Crystal; Space group; System; Method; Remark; Result
orthorhombic LiAgSn2Se4; Fmm2, orthorhombic; -; r²SCAN+rVV10; -; volume 26 Å³ per atom
orthorhombic YCr6Ge6; Amm2, orthorhombic; -; r2SCAN meta-GGA; -; bulk modulus 84 GPa
monoclinic Ba2AuGe; P21/m, monoclinic; -; r2SCAN meta-GGA; -; computed band gap 0.0 eV
tetragonal Ni2CuAu; I-4m2, tetragonal; -; r²SCAN+SOC; -; spin magnetisation 0.30 T
L12 TmAl3; -; -; r2SCAN meta-GGA; -; "highest mode slope 5.6 cm-1/GPa; highest mode Gruneisen parameter 1.68; least Gruneisen parameter of modes from 50 cm-1 1.49; bulk modulus 87 GPa"
tetragonal GeS2; I-42d, tetragonal; S_{Ge}; r²SCAN with HSE06 band edges; -; emission width at 300 K (hole capture at charge -1) 0.51 eV
tetragonal BaRhIn5; P4/mmm, tetragonal; -; r2SCAN meta-GGA; -; resistivity times mean free path along worst axis 28.2 ×10⁻¹⁶ Ω m²
hexagonal Sc3IrAl3Ge2; P-62m, hexagonal; -; r2SCAN meta-GGA; -; "plasma energy in r2SCAN 2.80 eV; resistivity at 300 K of a square wire 8 nm wide in r2SCAN 53.0 μΩ cm; phonon-limited resistivity at 77 K by Ziman's formula in r2SCAN 5.14 μΩ cm; Drude lifetime of the electrons at 300 K in r2SCAN 14.9 fs; rise of the phonon-limited resistivity with temperature at 300 K 0.380 % per K; ratio of the highest to the lowest resistivity by direction in r2SCAN 1.15"
Hf29.3Zr6.6Y2.7O32.5N28.9 glass; -; -; r²SCAN+rVV10; a learned potential made the glass; density 8.96 g/cm³
orthorhombic Mo2NiCuAl4; Amm2, orthorhombic; -; DFT (PBEsol); -; lowest optical phonon at the zone centre (negative if imaginary) 45.75 cm⁻¹
orthorhombic MnCu6Zn5; Immm, orthorhombic; -; r2SCAN meta-GGA; -; formation energy -0.1 eV per atom
monoclinic LuBiO4; P2/c, monoclinic; -; DFT (PBEsol); -; lowest optical phonon at the zone centre (negative if imaginary) 39.43 cm⁻¹
tetragonal ZrTaC2; P4/mmm, tetragonal; -; r2SCAN meta-GGA; -; "electrons per atom (filled shells, Zr 4d) 2.8; electrons per atom (filled shells, Ta 5d) 3.6; electrons per atom (filled shells, C 2p) 3.3; band centre from the Fermi level (filled shells, C 2p) -3.99 eV"
Zr2Sn; P63/mmc; -; DFT (PBEsol); -; lowest optical phonon at the zone centre (negative if imaginary) 69.77 cm⁻¹
TaRu3; P-6m2; at 300 K; r2SCAN meta-GGA; -; "median speed (heat carriers along the worst direction) 2.5 km/s; median lifetime (heat carriers along the worst direction) 13 ps"
monoclinic IrAu2Sn4; C2/m, monoclinic; -; r2SCAN meta-GGA; -; "shear modulus 33.3 GPa; Young's modulus 89.4 GPa; Poisson ratio 0.34; density 11.1 g/cm³; hydrostatic bulk modulus 94.1 GPa; universal anisotropy index 2.3"
C19H10AuClF4NPS; P-1; -; r²SCAN+rVV10; -; "electrons per atom (filled shells, Cl 3p) 5.6; band centre from the valence band top (filled shells, Cl 3p) -1.26 eV; electrons per atom (filled shells, F 2p) 5.2; band centre from the valence band top (filled shells, F 2p) -6.20 eV"
tetragonal Sr4SCl6; P42/nmc, tetragonal; -; r²SCAN+rVV10; -; computed band gap 4.6 eV
ScRu; Imma; -; r2SCAN meta-GGA; -; "interband ε2 (3 eV) 21; interband ε2 (5 eV) 12"
hexagonal LiSrP; P63/mmc, hexagonal; at a temperature of 300 K; r2SCAN meta-GGA; -; "cubic forces at classical thermal displacements percent of harmonic 16; four phonon percent of heat carrying phonons scattering 5; tunnelling percent of conductivity 2"
trigonal CdMn2Cl6; P-31m, trigonal; -; r²SCAN+U+rVV10; -; "electron mass (in the ab plane) 0.55 m_e; electron mass (along c) 0.81 m_e"
tetragonal CaAgTeF; P4/nmm, tetragonal; -; r²SCAN+SOC; -; "valence spin splitting 0.00 meV; valence spin splitting coefficient α 0.00 eV Å; conduction spin splitting 0.00 meV; conduction spin splitting coefficient α 0.00 eV Å"
Ca3SbBO3; P63/mmc; -; r2SCAN meta-GGA; -; "electron mass (in the ab plane) 0.59 m_e; electron mass (along c) 1.9 m_e"
tetragonal Be2CuAlTe4; I-42m, tetragonal; -; DFT (PBEsol); -; "lowest optical phonon at the zone centre (negative if imaginary) 74.57 cm⁻¹; mean electronic relative permittivity 8.662; long-wavelength refractive index (mean over directions) 2.943; birefringence (extraordinary less ordinary index) 0.007"